Formula & Symmetry & Method & Remark & Result \\
\hline
ordered Ga$_{0.25}$Al$_{0.75}$N & P3m1 & PET-OMAD-S (machine-learned potential) & - & unit cell volume 85.59 Å³; number of atoms in the cell 8; volume per atom 10.70 Å³ \\
SrCa$_2$Al & P4/mmm & DFT (LDA) & - & conventional cell volume (Z = 1) 130.8 Å³; volume per atom 32.69 Å³ \\
RbAuC2 & P4/mmm & SOGGA11 & doubtful: it relaxed to a cell whose proportions differ from the given one's by over 8% & unit cell volume 132.3 Å³; number of atoms in the cell 4 \\
Fe5Co2 & C2/m & DFT (r2SCAN) & - & cell volume V (28 atoms) 321.4 Å³; volume per atom 11.48 Å³ \\
calcium titanium trioxide & P4/mbm & MACE-MPA-0 (machine-learned potential) & - & unit cell volume (Z = 2) 115.2 Å³; volume per atom 11.52 Å³ \\
Ba$_2$TiPbO$_6$ & Fm-3m & MACE-MPA-0 (machine-learned potential) & - & unit-cell volume 585.1 Å³; number of formula units Z 4 \\
baria & P6$_3$/mmc & DFT-PBE & - & cell volume V (Z = 4) 172.8 Å³ \\
nantokite (copper monochloride) & - & DFT-PBE & - & conventional cell volume (8 atoms) 160.0 Å³; volume per atom 20.00 Å³ \\
Cu$_2$ZnPbS$_4$ & P-42m & DFT (r2SCAN) & - & cell volume (8 atoms) 165.2 Å³ \\
HfZrSn & P4/nmm & DFT (r2SCAN) & - & unit-cell volume (Z = 2) 136.3 Å³; volume per atom 22.72 Å³ \\
Na$_2$Cu$_2$SeTe & P-6m2 & DFT (r2SCAN) & - & unit cell volume (6 atoms) 131.0 Å³ \\
Be$_3$Hg$_2$ZnSe$_6$ & P3m1 & DFT-PBEsol & - & unit cell volume 256.7 Å³; number of atoms in the cell 12 \\
MnSn$_4$Se$_5$ & I4 & MACE-MPA-0 (machine-learned potential) & - & unit cell volume 526.6 Å³; number of formula units Z 2 \\
famatinite-type InGa3P4 & I-42m & DFT (LDA) & - & cell volume V 337.8 Å³; number of atoms in the cell 16 \\
BeAl2O4 & P-3m1 & PBE0 & - & unit-cell volume 114.1 Å³; number of atoms in the cell 14 \\
ScTiFe$_4$ & P-3m1 & DFT-PBE & - & unit cell volume (12 atoms) 160.9 Å³ \\
Pd$_9$Pb$_2$Ge & P-3m1 & DFT (r2SCAN) & - & conventional cell volume 195.1 Å³; number of formula units Z 1 \\
EuFe$_2$Pt$_4$Ga$_6$ & Immm & PBE+U & - & cell volume 427.2 Å³; number of formula units Z 2 \\
Sc$_3$ZnAl$_2$ & P4/mmm & SCAN+rVV10 & - & conventional cell volume 112.4 Å³; number of atoms in the cell 6 \\
Sr$_4$Co$_3$ReO$_{12}$ & P4/mmm & PBE+U & - & volume of the unit cell 245.8 Å³; number of atoms in the cell 20 \\
La$_3$GdPt$_4$Bi$_4$ & P-43m & SevenNet-0+D3(BJ) (machine-learned potential) & - & unit cell volume (12 atoms) 319.4 Å³ \\
Pd$_2$AuSn & P4/mmm & DFT-PBEsol & - & unit cell volume 65.82 Å³; number of atoms in the cell 4 \\
triiron tetrasulfide & Fd-3m & DFT-PBE & - & unit cell volume 849.0 Å³; number of formula units Z 8; volume per atom 15.16 Å³ \\
Cu$_3$BO$_6$ & Pnma & DFT (r2SCAN) & - & volume of the conventional unit cell 358.0 Å³; number of formula units Z 4 \\
CaCoC & P2$_1$/c & DFT (r2SCAN) & - & cell volume V 171.7 Å³; number of atoms in the cell 12 \\
CsSrLaBr6 & P-31c & r2SCAN+rVV10 & - & cell volume 775.1 Å³; number of formula units Z 2 \\
WCo4Al3 & I4/mmm & r2SCAN+rVV10 & - & cell volume 190.9 Å³; number of atoms in the cell 16; volume per atom 11.93 Å³ \\
K3BiTe4 & I-43m & PET-OMat-S (machine-learned potential) & - & unit cell volume 629.1 Å³; number of formula units Z 2; volume per atom 39.32 Å³ \\
Zr2CSi & R-3m & PET-OMAD-S (machine-learned potential) & - & volume of the conventional unit cell (hexagonal axes, 12 atoms) 189.1 Å³ \\
Ba2Ag3Zn2 & Cmcm & DFT (r2SCAN) & - & unit cell volume 744.0 Å³; number of formula units Z 4; volume per atom 26.57 Å³ \\
K$_2$CdGeO$_4$ & I-4 & hybrid DFT (HSE06) & - & conventional cell volume (16 atoms) 271.9 Å³ \\
CuIn$_2$Se$_3$Br & P1 & MACE-MPA-0 (machine-learned potential) & - & conventional cell volume (7 atoms) 204.0 Å³ \\